DFT results

Calculations on MgSnSe2 (P-3m1) with DFT-HSE06 yield a volume of the conventional unit cell of 97.01 Å³ and a number of formula units Z of 1.